formula, symmetry, functional, result
Cd2Rb3CsGe2, Pm, r2SCAN meta-GGA, E_above_hull 3 meV/atom; atomisation energy per atom 1.79 eV per atom; calculated density 4.09 g cm⁻³
Sn2CrF6, P-1, HSE06 hybrid DFT, largest absolute integrated magnetization in any Cr atomic sphere 3.04 Bohr magnetons